LaRh2In (space group P6_3/mmc) was studied in DFT-r2SCAN, where its position of the reflectivity dip equals 690 nm and its reflectance at the dip minimum equals 55 %.
Within DFT-r2SCAN, LaPt2ZnGa (space group I-4m2) is found to have a position of the reflectivity dip of 520 nm and a reflectance at the dip minimum of 36 %.
Ba4Se2IBr (space group P2/m) was studied in r²SCAN+rVV10, where its position of the reflectivity dip equals 560 nm and its reflectance at the dip minimum equals 2 %.
Within DFT-r2SCAN, La4Ge5Si2 (space group P2/m) is found to have a position of the reflectivity dip of 460 nm and a reflectance at the dip minimum of 47 %.
Within DFT-r2SCAN, La3NiPt2Zn3 (space group P-62m) is found to have a position of the reflectivity dip of 390 nm and a reflectance at the dip minimum of 41 %.
CaMg2Au2Al2 (space group R-3m) was studied in DFT-r2SCAN, where its position of the reflectivity dip equals 540 nm and its reflectance at the dip minimum equals 36 %.
ordered LaIn0.2Ga0.8 (space group P4/mmm) was studied in DFT-r2SCAN, where its position of the reflectivity dip equals 630 nm and its reflectance at the dip minimum equals 58 %.
Within DFT-r2SCAN, ScZrTi2N4 (space group P2/m) is found to have a position of the reflectivity dip of 420 nm and a reflectance at the dip minimum of 14 %.
Within DFT-r2SCAN, Ta4Mo3Cr (space group P4/mmm) is found to have a position of the reflectivity dip of 530 nm and a reflectance at the dip minimum of 50 %.
Within DFT-r2SCAN, ScZrZnGa (space group F-43m) is found to have a position of the reflectivity dip of 510 nm and a reflectance at the dip minimum of 48 %.
Within DFT-r2SCAN, Sr2YZn4Si4 (space group Immm) is found to have a position of the reflectivity dip of 740 nm and a reflectance at the dip minimum of 36 %.
Within DFT-r2SCAN, Fe2Co (space group I4/mmm) is found to have a position of the reflectivity dip of 400 nm and a reflectance at the dip minimum of 49 %.
Within DFT-r2SCAN, Y2CrAlC (space group P4/mmm) is found to have a position of the reflectivity dip of 440 nm and a reflectance at the dip minimum of 42 %.
YHfZr2P4 (space group P2/m) was studied in DFT-r2SCAN, where its position of the reflectivity dip equals 560 nm and its reflectance at the dip minimum equals 33 %.
Within DFT-r2SCAN, HfNiRh2 (space group P4/mmm) is found to have a position of the reflectivity dip of 650 nm and a reflectance at the dip minimum of 44 %.
Within DFT-r2SCAN, YRh4ZnGa2 (space group P4/mmm) is found to have a position of the reflectivity dip of 450 nm and a reflectance at the dip minimum of 45 %.
Y5PTe4 (space group I4/mmm) was studied in r²SCAN+rVV10, where its position of the reflectivity dip equals 570 nm and its reflectance at the dip minimum equals 19 %.
Within DFT-r2SCAN, CuGa5 (space group P2_1/m) is found to have a position of the reflectivity dip of 620 nm and a reflectance at the dip minimum of 70 %.
Within DFT-r2SCAN, Hf3Al2 (space group P4_2/mnm) is found to have a position of the reflectivity dip of 450 nm and a reflectance at the dip minimum of 40 %.
Mg4ZrTa3N8 (space group R-3m) was studied in DFT-r2SCAN, where its position of the reflectivity dip equals 580 nm and its reflectance at the dip minimum equals 6 %.
Within DFT-r2SCAN, La3Pt2P4 (space group C2/m) is found to have a position of the reflectivity dip of 430 nm and a reflectance at the dip minimum of 38 %.
Fe6NiPt (space group Cmmm) was studied in DFT-r2SCAN, where its position of the reflectivity dip equals 410 nm and its reflectance at the dip minimum equals 51 %.
LaGaN (space group R-3m) was studied in DFT-r2SCAN, where its position of the reflectivity dip equals 410 nm and its reflectance at the dip minimum equals 33 %.
Sr6Sn2NS (space group Fm-3m) was studied in r²SCAN+rVV10, where its position of the reflectivity dip equals 460 nm and its reflectance at the dip minimum equals 30 %.